Within r²SCAN+rVV10, La<sub>19.4</sub>Hf<sub>17.2</sub>O<sub>63.4</sub> glass (remark: a learned potential made the glass) is found to have an electronic dielectric constant of 4.17 and an ε(0) of 22.3.

RhAg<sub>3</sub>Cl<sub>6</sub> (space group P2<sub>1</sub>/c, #14) was studied in r²SCAN, where its m<sub>e</sub>* equals 2.00 m_e.